First-principles data

formula  space group  functional  result  experimental value
TlZnAsO4  P21  HSE06  clamped-ion dielectric permittivity ε(∞) 3.35; refr. index 1.83; optical anisotropy Δn 0.006; reflectance R (hν < Eg) 0.086; electronic contribution to the polarizability 11.8 Å³ per formula unit  -
O8 Pb2 Ti3  C2/m  r2SCAN  clamped-ion dielectric permittivity ε(∞) 5.59; wavenumber of the lowest optical phonon at the Γ point 71 cm-1; highest phonon frequency at Γ with the non-analytical term correction 711 cm-1; lowest polar phonon frequency 82 cm-1; zero-frequency birefringence 5.22  -
SrCaMo2O8  I-4m2  HSE06  clamped-ion dielectric permittivity ε(∞) 3.02; refr. index 1.74; optical anisotropy Δn 0.086; reflectance R (hν < Eg) 0.072; electronic contribution to the polarizability 18.2 Å³ per formula unit  -
ZnO  F-43m  HSE06  clamped-ion dielectric permittivity ε(∞) 3.79; refr. index 1.95; optical anisotropy Δn 0.000; reflectance R (hν < Eg) 0.103; electronic contribution to the polarizability 2.71 Å³ per formula unit  ZnO (P63mc): refractive index = 1.99 (powder, at 589 nm, average index); ZnO (hexagonal, P63mc): size of the birefringence = 0.016 (at 589 nm); ZnO (wurtzite, P63mc): electronic permittivity = 3.72 (low temperature)
smithsonite (zinc carbonate)  R-3c  r2SCAN  clamped-ion dielectric permittivity ε(∞) 3.24; ionic part of the relative permittivity 6.44; refr. index 1.80; optical anisotropy Δn 0.225; reflectance R (hν < Eg) 0.081; electronic contribution to the polarizability 4.76 Å³ per formula unit  refractive index = 1.7, size of the birefringence = 0.23 (smithsonite, at 589 nm)
Zn2InTaN4  Pmn21  HSE06  clamped-ion dielectric permittivity ε(∞) 5.74; refr. index 2.40; optical anisotropy Δn 0.094; reflectance R (hν < Eg) 0.169; electronic contribution to the polarizability 15.5 Å³ per formula unit  -
Li2Ca2Si5O13  P-1  r2SCAN  clamped-ion dielectric permittivity ε(∞) 2.58; ionic part of the relative permittivity 4.55; refr. index 1.60; optical anisotropy Δn 0.013; reflectance R (hν < Eg) 0.054; electronic contribution to the polarizability 22.0 Å³ per formula unit  -
B1 F5 Ni1  C2/c  r2SCAN+U and HSE06  clamped-ion dielectric permittivity ε(∞) 2.00; ionic part of the relative permittivity 1.94; refr. index 1.41; optical anisotropy Δn 0.041; reflectance R (hν < Eg) 0.029; electronic contribution to the polarizability 4.83 Å³ per formula unit  -
Bi2 O12 Sr2 Ti3 Zn1  Cm  r2SCAN  clamped-ion dielectric permittivity ε(∞) 4.80; wavenumber of the lowest optical phonon at the Γ point 72 cm-1; highest phonon frequency at Γ with the non-analytical term correction 837 cm-1  -
Ca2 O8 Se3  P-1  r2SCAN  clamped-ion dielectric permittivity ε(∞) 3.20; ionic part of the relative permittivity 5.14; refr. index 1.79; optical anisotropy Δn 0.188; reflectance R (hν < Eg) 0.080; electronic contribution to the polarizability 19.8 Å³ per formula unit  -
Na2UTe2O10  C2/m  r2SCAN  clamped-ion dielectric permittivity ε(∞) 3.55; ionic part of the relative permittivity 6.66; refr. index 1.88; optical anisotropy Δn 0.264; reflectance R (hν < Eg) 0.094; electronic contribution to the polarizability 22.9 Å³ per formula unit  -
Ag2 S4 Sn1 Sr1  I222  r2SCAN  clamped-ion dielectric permittivity ε(∞) 6.24; ionic part of the relative permittivity 8.06; refr. index 2.50; optical anisotropy Δn 0.284; reflectance R (hν < Eg) 0.183; electronic contribution to the polarizability 29.2 Å³ per formula unit  -